r²SCAN predicts that F6HfMg in Fm-3m (remark: has imaginary modes; without LO-TO splitting) has a highest-frequency Γ mode without LO–TO splitting of 668 cm⁻¹.
r²SCAN predicts that HgIrCl6 in C2 has an average spin moment m_s per Ir site including the moments it induces of 0.98 μ_B.
r2SCAN+rVV10 predicts that Gd4Po3S4 in C2/m has an electron effective mass m_n* (density of states) of 1.3 mₑ, an effective density of states for electrons at T = 300 K of 3.6e+19 per cm³, a ΔE to next CB (same spin) of 0.52 eV, an effective mass (holes) of 0.43 mₑ, a hole DOS effective mass of 1.2 mₑ and an effective DOS N_v (T = 300 K) of 3.4e+19 per cm³.
r2SCAN shifted to the HSE06 gap predicts that SrBiO2Br in Cmcm has a direct absorption onset at α = 1 μm⁻¹ of 4.78 eV, a calculated E_onset − E_g of 0.52 eV, a direct absorption onset at α = 10 μm⁻¹ of 5.09 eV, a coefficient of direct absorption for 589 nm light of 0.00 per μm and an ideal solar cell efficiency for a 0.5 μm thick absorber with direct absorption only of 0.0 %.
r²SCAN predicts that B4ScW in Immm has a density of states at the Fermi energy including spin-orbit interaction of 0.27 per eV per atom and a binding energy per atom relative to free atoms (SOC included) of 6.72 eV per atom.
r2SCAN+rVV10 with HSE06 band edges predicts that sodium oxide (110) covered by cadmium telluride (110), lattice match 2 has a hole barrier from the film into the substrate of 0.999 eV and an electron barrier from the substrate into the film of -1.30 eV.
r²SCAN gives CoFeIr2Ta2Zn2 in P-4m2 (remark: metallic, and in good metals electrons carry most of the heat) a Pugh ratio (K/G) of 2.76, a longitudinal wave speed c_L of 4.59 km/s, a sound velocity v_T (shear mode) of 2.27 km/s, an average elastic wave velocity v_m of 2.55 km/s, a T_D of 313 K and a κ_min of 0.87 W/(m·K).
r²SCAN gives Se4SiZn2 in I-42m an energy above the convex hull of 12 meV/atom, a crystal binding energy relative to isolated atoms of 3.23 eV per atom and a calculated density of 4.69 g/cm³.
MACE-MPA-0 (machine-learned potential) gives Al2As5B2In in C2 (Cm atomic arrangement with 53% mixed pairs) a volume per atom of 20 A^3/atom.
r²SCAN predicts that CaCuV2O7 in P2/c has a magnetic moment of 0.0 μB per atom.
r²SCAN gives Cu2LaSi2 in I4/mmm a spectral reflectance R(λ) at 450 nm of 47 %, a spectral reflectance R(λ) at 550 nm of 47 %, a spectral reflectance R(λ) at 633 nm of 49 % and a spectral reflectance R(λ) at 650 nm of 49 %.
r2SCAN+U gives CrO8P2Tl in R-3 a magnetic moment of 0.1 μB per atom.